DFT results

Boltzmann equation in r²SCAN run on tetragonal ZnIn2SnSb4 (zinc indium tin antimonide) (I-42m) (remark: without scattering by electrons) finished: ratio of the best direction's lattice thermal conductivity to the worst's at 300 K by the Boltzmann equation in r2SCAN = 1.00, lattice thermal conductivity in its worst direction at 300 K by the Boltzmann equation in r2SCAN = 11.57 W/(m K), mean lattice thermal conductivity at 300 K by the Boltzmann equation in r2SCAN = 11.58 W/(m K), mean lattice thermal conductivity in r2SCAN at 300 K in grains of 20 nm = 2.14 W/(m K)
r2SCAN run on tri-α-PbO2-type ZnTa2O6, (0 1 0) surface, top layer 2 O, then Ta, from the bulk band edges finished: surface ionization energy = 8.33 eV
r²SCAN+rVV10 with HSE06 band edges run on R-3m PdCoO2(0001) on P63mc BeO(11-20) (remark: this method failed a lab check: a barrier's change between two metals on one substrate) finished: electron barrier = 5.13 eV, hole barrier = 4.46 eV
r²SCAN+U run on tetragonal CrHfNbO6 (chromium hafnium niobium oxide) (P42nm) finished: field gradient Vzz (Cr) = 0.92 ×10²¹ V/m², field gradient's asymmetry (Cr) = 0.44, quadrupole coupling size (Cr) = 3.34 MHz, highest NQR line (Cr) = 1.72 MHz, field gradient Vzz (Hf) = 15.7 ×10²¹ V/m², field gradient's asymmetry (Hf) = 0.47
r²SCAN+rVV10 run on NbMoSeTe3 (P3m1), -3% biaxial strain in the (0001) plane finished: spin polarisation near the Fermi level = -14.01 %, largest spin moment on one atom = 0.501 μB, energy relative to the unstrained cell = 23.42 meV/atom, mean in-plane stress, positive in tension = -5.167 GPa
r²SCAN+rVV10 run on orthorhombic MnHfSe3 (manganese hafnium selenide) (Ama2) finished: volume = 23.9 Å³/atom
r2SCAN run on orthorhombic AgCuHgGeS4 (Ama2) finished: density of states within about 0.4 eV of the Fermi level = 0.347 states/eV per atom
r2SCAN run on Cu4Au3Zn (Immm) finished: reflectance (450 nm) = 53 %, reflectance (550 nm) = 67 %, reflectance (633 nm) = 78 %, reflectance (650 nm) = 80 %
r2SCAN run on La3Rh4Si2 (C2/m) finished: plasma frequency = 2.94 eV, rms Fermi velocity = 3.82 ×10⁵ m/s, resistivity times mean free path = 22.8 ×10⁻¹⁶ Ω m², lowest plasma frequency = 1.96 eV, highest plasma frequency = 3.38 eV, resistivity times mean free path along best axis = 17.6 ×10⁻¹⁶ Ω m²
r2SCAN run on hexagonal SrBi2O6 (strontium bismuth oxide) (P63/mcm), (10-10) surface, top layer half a layer of SrO2, then Bi finished: surface energy = 1.02 J/m2
PBEsol run on Si3Ge (C2/m) finished: lowest optical phonon at the zone centre (negative if imaginary) = 79.62 cm⁻¹
r²SCAN with spin–orbit coupling run on monoclinic BiN2F3 (P21/m), electron transport finished: Seebeck coefficient at 300 K (doping 1e+18 per cm³) = -685 μV/K, Seebeck coefficient at 300 K (doping 1e+19 per cm³) = -487 μV/K, Seebeck coefficient at 300 K (doping 1e+20 per cm³) = -291 μV/K, Seebeck coefficient at 300 K (doping 1e+21 per cm³) = -109 μV/K
r²SCAN+U run on monoclinic K2FeF5·H2O (C2/c) (remark: has imaginary modes; without LO-TO splitting) finished: top optical phonon = 3268 cm-1
r²SCAN+rVV10 run on orthorhombic Tl4Se2S (Cmcm) finished: band centre from the Fermi level (filled shells, S 3p) = -2.79 eV
r2SCAN run on trigonal K3NaP2O6F2 (P-3m1) finished: strongest infrared line = 1163 cm-1, strongest infrared line's intensity = 2514 km/mol, total infrared intensity = 4878 km/mol, highest polar longitudinal frequency = 1223 cm-1
r2SCAN run on tetragonal Ti2RhPd intermetallic (P4/mmm) finished: shear modulus = 63.5 GPa, Young's modulus = 171 GPa, Poisson ratio = 0.35, density = 8.40 g/cm³, hydrostatic bulk modulus = 184 GPa, universal anisotropy index = 0.54